compound	symmetry	functional	field gradient Vzz (Ti) [×10²¹ V/m²]	field gradient's asymmetry (Ti)	quadrupole coupling size (Ti) [MHz]	highest NQR line (Ti) [MHz]	field gradient Vzz (Mo) [×10²¹ V/m²]	field gradient's asymmetry (Mo)
MoNi14Ti	P4/mmm	DFT-r2SCAN	-0.52	0.00	3.12	0.668	1.31	0.00